Calculated properties

- Rb2AgMgCl5 [Cmc21]: r2SCAN+rVV10 energy above the hull (EAH) 47 meV per atom, cohesive energy 3.37 eV per atom, crystallographic density D_x 3.30 g/cc
- NaCaCeBr₆ [P-31c]: HSE06 max abs(m) in Ce atomic spheres 0.99 μ_B
- ZnCN2 [R-3m]: r²SCAN calculated smallest valence-to-conduction band separation at the same k-point 3.78 eV
- TiCr₅ [Cmmm]: r²SCAN electric field gradient (EFG) V_zz at titanium nuclei -1.37 ×10²¹ V/m², Ti quadrupolar asymmetry parameter η_Q 0.09, Ti NQCC (absolute value) 8.16 MHz, highest-frequency Ti NQR line 1.75 MHz
- Y₃Zn₂Ga₉ [Immm]: r²SCAN minimum Ga–Ga interatomic distance 2.51 Å, minimum zinc–gallium bond distance d_min 2.55 Å, minimum yttrium–gallium bond distance d_min 3.04 Å
- LaIrSi [P4/nmm]: r²SCAN energy above the hull (EAH) 81 meV per atom, cohesive energy 6.26 eV per atom, crystallographic density D_x 9.00 g/cc, formation energy per atom including spin-orbit coupling -1.007 eV per atom
- Ag₇Sb [Fm-3m]: r²SCAN N(E_F) 0.22 per eV per atom
- CrCo₃ [Pmmn]: r²SCAN mean Bader basin volume V_Bader of Cr 9.9 Å3, mean Bader basin volume V_Bader of Co 11.5 Å3
- NbGaSb [P4/nmm]: r²SCAN Ga NQCC (absolute value) 30.3 MHz, highest-frequency Ga NQR line 15.2 MHz, electric field gradient (EFG) V_zz at antimony nuclei 8.02 ×10²¹ V/m², Sb quadrupolar asymmetry parameter η_Q 0.00, Sb NQCC (absolute value) 105 MHz, highest-frequency Sb NQR line 31.6 MHz
- TaCu₃Po₂Se₂ [Cmm2]: r2SCAN shifted to the HSE06 gap with spin–orbit coupling calculated blueshift of the absorption onset from the bandgap 0.67 eV, photon energy hν at the 10 per micron onset of direct absorption 2.31 eV, direct optical absorption coefficient α at λ = 589 nm 3.8 per μm, theoretical maximum power conversion efficiency of a 0.5 μm thick solar cell from direct absorption 13.8 %
- SrNi2In [R3m]: r²SCAN 3d orbital population per Ni atom (occupied states) 8.9, occupied Ni 3d band center relative to the Fermi level -1.82 eV, 5s orbital population per In atom (occupied states) 1.5, occupied In 5s band center relative to the Fermi level -5.56 eV, 5p orbital population per In atom (occupied states) 2.5, occupied In 5p band center relative to the Fermi level -2.39 eV
- AgGeP2 [I-42d]: MACE-MPA-0 (machine-learned potential) (remark: without LO-TO splitting) top zone-centre optical mode 280 cm^-1
- VIr₂Zn [P4/mmm]: HSE06 (remark: without LO-TO splitting) top zone-centre optical mode 304 cm^-1
- MnRhTe [F-43m]: SevenNet-l3i5 (machine-learned potential) cell volume per atom 19.6 A^3/atom
- Ti₂Ni₃Ge [P6₃/mmc], (11-22) face: r²SCAN work function 4.32 eV
- RbLi₃Ta₄O₁₂ [Im-3]: r²SCAN calculated energy band gap 3.43 eV
- Ni₂SnSb [P-6m2], under biaxial strain of +2.4% in the (0001) plane, other dimensions fixed: GGA-PBEsol bulk resistivity × MFP, basal plane 8.052 10⁻¹⁶ Ω m², bulk resistivity × MFP, c direction 18.15 10⁻¹⁶ Ω m², strain energy per atom 16.60 meV per atom, mean biaxial stress (tension positive) 6.354 GPa
- Sr₄RhH₇ [C2/m]: r²SCAN E_f -0.56 eV per atom
- Cd₂(SO₄)(OH)₂ [C2/c], F-on-O substitution (FO), Wyckoff position 8f (0.18, 0.13, 0.8): HSE06 (-/+) level relative to the valence band maximum 3.92 eV, (-/+) level's depth below the conduction band minimum 0.65 eV
- In₄Al₄SbAs₇ [R3m]: HSE06 (remark: doubtful: the gap is so narrow that the bands may be inverted) m_e* 0.07 m0
- CaAg₂Sn₂ [Fmmm]: GGA-PBEsol DOS within ~0.4 eV of E_F 0.369 states/eV per atom
- Y₂PTe [R-3m]: LDA E_f -1.71 eV per atom
- FrHCl₆ [C2/m]: r2SCAN+rVV10 shifted to the HSE06 gap long-wavelength refractive index 1.81, ε_inf 3.28, RI at 589 nm 1.87, static electronic birefringence 0.598, birefringence Δn at 589 nm 0.704, photon energy hν at the 1 per micron onset of direct absorption 3.85 eV
- AgCd₃Zr₃F₂₀ [P6₃/m]: r²SCAN electric field gradient (EFG) V_zz at silver nuclei 25.0 ×10²¹ V/m², Ag quadrupolar asymmetry parameter η_Q 0.00, electric field gradient (EFG) V_zz at cadmium nuclei 5.93 ×10²¹ V/m², Cd quadrupolar asymmetry parameter η_Q 0.67, electric field gradient (EFG) V_zz at zirconium nuclei 3.27 ×10²¹ V/m², Zr quadrupolar asymmetry parameter η_Q 0.25